First-principles data

| compound | symmetry | functional | result |
|---|---|---|---|
| HfTiN₂ (hafnium titanium nitride) | I4₁/amd | r2SCAN | interband ε2 (0.5 eV) 86; interband ε2 (0.75 eV) 16; interband ε2 (1 eV) 5.6; interband ε2 (1.25 eV) 2.9; interband ε2 (1.5 eV) 2.0; interband ε2 (2 eV) 1.4 |
| Mg-Zr-Ag compound MgZrAg₂ | P4/mmm | r2SCAN | interband ε2 (3 eV) 9.3; interband ε2 (5 eV) 5.6 |
| LaYAuSi₃ (lanthanum yttrium gold silicide) | Fmmm | r2SCAN | interband ε2 (0.5 eV) 42; interband ε2 (0.75 eV) 16; interband ε2 (1 eV) 19; interband ε2 (1.25 eV) 23; interband ε2 (1.5 eV) 21; interband ε2 (2 eV) 22 |
| Hf₂TiInC (hafnium titanium indium carbide) | P4/mmm | r2SCAN | interband ε2 (3 eV) 24; interband ε2 (5 eV) 8.3 |